Computed values

Q: What does r²SCAN give for α-calcium fluoride?
A: The Fröhlich polaron binding energy E_p (hole) is 467 meV and the electron Fröhlich polaron binding energy is 211 meV.